compound & symmetry & case & functional & remark & result \\
\hline
cubic strontium gold phosphide (Sr$_{2}$AuP) & Fm$\bar{3}$m & - & DFT-r2SCAN & - & lowest zone-centre optic mode frequency (negative when imaginary) 74.40 cm^-1; average κ$_{L}$ at room temperature 1.498 W m⁻¹ K⁻¹; orientation-averaged phonon thermal conductivity at room temperature for isotopically pure material 1.500 W m⁻¹ K⁻¹ \\
monoclinic Sc$_{5}$Ir intermetallic & C2/m & - & PET-MAD-S 1.6 (machine-learned potential) & - & lowest zone-centre optic mode frequency (negative when imaginary) 95.47 cm^-1 \\
Ga3Al3P2Sb4 & P3m1 & - & DFT-PBEsol & - & lowest zone-centre optic mode frequency (negative when imaginary) 30.19 cm^-1 \\
monoclinic manganese lead silicide (Mn$_{10}$PbSi) & C2/m & - & DFT-PBEsol & doubtful & lowest zone-centre optic mode frequency (negative when imaginary) 64.20 cm^-1 \\
monoclinic Ag$_{2}$Br$_{2}$Cl$_{2}$Hg & C2 & - & MACE-MPA-0 (machine-learned potential) & - & lowest zone-centre optic mode frequency (negative when imaginary) 24.51 cm^-1 \\
NbWRuC & P-6m2 & - & SevenNet-l3i5 (machine-learned potential) & - & lowest zone-centre optic mode frequency (negative when imaginary) 30.70 cm^-1 \\
KLiPdCl6 & P312 & -2.4% biaxial strain in the (11-20) plane & DFT-PBEsol & - & lowest zone-centre optic mode frequency (negative when imaginary) 35.44 cm^-1; direction-averaged optical dielectric constant 3.675; directionally averaged long-wavelength refractive index 1.917 \\
Bi2AsN & P4/mmm & - & optB88-vdW & - & lowest zone-centre optic mode frequency (negative when imaginary) -256.4 cm^-1 \\
ScInAl2N4 & P-4m2 & - & DFT-PBEsol & - & lowest zone-centre optic mode frequency (negative when imaginary) 117.8 cm^-1; direction-averaged optical dielectric constant 5.978; directionally averaged long-wavelength refractive index 2.445; linear birefringence (e-ray index minus o-ray index) 0.033 \\
YCo2Ge2 & I4/mmm & +3% biaxial strain in the (001) plane, other dimensions held & DFT-PBEsol & - & lowest zone-centre optic mode frequency (negative when imaginary) 127.2 cm^-1 \\
orthorhombic indium aluminum phosphide (InAl$_{2}$P$_{3}$) & Imm2 & at 4 GPa & DFT-PBEsol & - & lowest zone-centre optic mode frequency (negative when imaginary) 80.79 cm^-1; average κ$_{L}$ at room temperature 27.68 W m⁻¹ K⁻¹; orientation-averaged phonon thermal conductivity at room temperature for isotopically pure material 27.74 W m⁻¹ K⁻¹ \\
chalcopyrite AgAlTe$_{2}$ & - & at 4 GPa & DFT-PBEsol & - & lowest zone-centre optic mode frequency (negative when imaginary) 15.80 cm^-1; average κ$_{L}$ at room temperature 0.948 W m⁻¹ K⁻¹; κ$_{L}$ (⊥ c, 300 K) 0.986 W m⁻¹ K⁻¹; lattice thermal conductivity κ$_{L}$ along c at room temperature 0.872 W m⁻¹ K⁻¹; orientation-averaged phonon thermal conductivity at room temperature for isotopically pure material 0.952 W m⁻¹ K⁻¹ \\
Ba2ScHfO6 & Fm-3m & - & DFT (LDA) & - & lowest zone-centre optic mode frequency (negative when imaginary) 57.44 cm^-1 \\
Hf3Ru2Ir & P4/mmm & - & DFT-PBEsol & - & lowest zone-centre optic mode frequency (negative when imaginary) 71.17 cm^-1; ρ$_{ph}$(300 K) in the ab plane 20.88 uOhm cm; 300 K lattice-scattering resistivity along c 26.98 uOhm cm; electron-phonon coupling constant λ 0.387; electronic MFP λ$_{e}$ (T = 300 K) 7.815 nm \\
trigonal CdPb$_{2}$S$_{2}$Se & P$\bar{3}$m1 & - & DFT-r2SCAN & - & lowest zone-centre optic mode frequency (negative when imaginary) 46.85 cm^-1 \\
trigonal NbS$_{3}$SeW & P3m1 & - & rVV10 & - & lowest zone-centre optic mode frequency (negative when imaginary) 23.01 cm^-1 \\